According to r²SCAN+rVV10, TaS4 [C2/c] (T = 600 K) has a lattice thermal conductivity κL in the a direction of 6.6 W m⁻¹ K⁻¹, a lattice thermal conductivity κl in the b direction of 0.56 W m⁻¹ K⁻¹ and a κ_lat (c axis) of 0.71 W m⁻¹ K⁻¹.
At the r²SCAN+rVV10 level, C8H8N4S [P-1] shows an elastic constant C24 of 1.0 GPa, an elastic constant C25 of 1.8 GPa, an elastic constant C26 of 2.8 GPa, an elastic constant C34 of -3.3 GPa, an elastic constant C35 of -9.2 GPa and an elastic constant C36 of -0.9 GPa.
At the DFT (PBEsol) level, P substituting for Se in Y4AsSe3 [Pm-3m] (1 in 12) shows a density of states within about 0.4 eV of the Fermi energy of 0.403 states/eV per atom.
At the r²SCAN+U level, Mo4CoK4O15 [P-1] shows an E_form of -2.07 eV/atom.
At the r²SCAN + SOC level, InBiTl2Cl6 [R3] shows a magnitude of the valence-band spin splitting of 20 meV, a linear-in-k valence-band spin-splitting parameter of 0.31 eV Å, a CB spin splitting of 250 meV and a conduction-band spin-splitting coefficient α of 1.1 eV Å.
At the r²SCAN+rVV10 shifted to the HSE06 gap level, Tl4HoTm3S8 [R-3m] shows an ordinary refractive index at 589 nm of 2.72 and a refractive index nc at 589 nm of 2.84.
According to TM, SnCa6S8 [Fm-3m] has an E_form of -1.93 eV/atom.
According to HSE06 hybrid DFT, Ta2AlC MAX phase [P63/mmc] has a C33 of 353 GPa, a C44 of 166 GPa and a C66 of 108 GPa.
At the r²SCAN+rVV10 level, SrLiCsCl4 [P21/m] shows a per-atom electron population of the occupied Cs(5p) states of 6.0, a DOS-weighted average of E − E_VBM over occupied Cs 5p states of -6.00 eV, a per-atom electron population of the occupied Cl(3p) states of 5.8 and a DOS-weighted average of E − E_VBM over occupied Cl 3p states of -1.08 eV.
At the r2SCAN meta-GGA level, KAsP2O7 [P21/c] shows a shear modulus μ of 10 GPa and an elastic modulus (E) of 27 GPa.
At the r²SCAN+rVV10 with HSE06 band edges level, Mg on Y's site in Y2Se3 [Fddd] (site 16g at 0.12 0.12 0.04, in the growth that favours it most) (remark: further charges may be stable) shows a formation energy (EF = Eg/2) of 0.61 eV.
At the r2SCAN meta-GGA level, NaTb(SO4)2·H2O [P3121] shows an E_form of -2.02 eV/atom.
At the r2SCAN meta-GGA level, Ni2Co7Hf3 [R-3m] shows an atomic volume of 13.1 A^3/atom.
At the r2SCAN meta-GGA level, ZnRh6As4 [P-6m2] shows a per-atom electron population of the occupied As(4p) states of 3.4 and a barycentre of the filled part of the As 4p band referenced to the Fermi energy of -5.11 eV.
According to HSEsol, tetradymite-type Sb2Te2Se [R-3m] has a Debye temperature of 173 K.
According to DFT (PBEsol), In3Ni4Ti [I4/mmm] (cell parameters taken from TiRh4In3) has a calculated bandgap energy of 0.00 eV.
According to r²SCAN with HSE06 band edges, a substitutional Sb impurity at the Sn site (SbSn) in cubic barium stannate (growth conditions giving the lowest defect formation energy) (remark: further charges may be stable; Its formation energy is below zero at every Fermi level, so either the crystal takes up this defect in bulk, or a competing phase that would limit it isn't listed) has a formation energy (charge +1, Fermi level at VBM) of -2.94 eV.
According to r²SCAN+U, MoZr2O6 [P-1] has an elastic constant C45 of -3.3 GPa, an elastic constant C46 of -0.3 GPa and an elastic constant C56 of -9.9 GPa.
At the r²SCAN+rVV10 shifted to the HSE06 gap level, KHI [R3m] shows a refractive index n (λ → ∞) of 1.73, an electronic contribution to the dielectric constant of 3.00, an index of refraction n for 589 nm light of 1.77, a birefringence in the long-wavelength limit of 0.014, a birefringence at 589 nm of 0.013 and an Abbe number of 28.
At the r²SCAN+rVV10 level, Mn2Ba2P2O [P63/mmc] shows a net magnetization of 0.00 μB per atom.
At the r2SCAN meta-GGA level, SnVO2 [R-3m] shows an atomic volume of 13.5 A^3/atom.
According to r²SCAN + SOC, holes in Sc2W3O12 [Pbcn] (remark: The holes are so heavy that they may hop rather than move in bands, which the calculation assumes) has a maximum power factor divided by relaxation time at 300 K of 5.4 ×10¹⁰ W/(m K² s), a maximum power factor divided by relaxation time at 600 K of 6.4 ×10¹⁰ W/(m K² s) and a maximum power factor divided by relaxation time at 900 K of 6.8 ×10¹⁰ W/(m K² s).
According to r2SCAN meta-GGA, AgPS2 [R-3] (T = 300 K) has a frequency at 50% cumulative lattice thermal conductivity of 23 cm⁻¹ and a frequency at 90% cumulative lattice thermal conductivity of 35 cm⁻¹.
According to DFT-LDA, a substitutional Bi impurity at the Te site (BiTe) (5-fold site) in β-tellurium monoiodide (site fraction 1/12) has a net μ_spin per cell of 1 Bohr magnetons and a maximum local spin moment of 0.150 Bohr magnetons.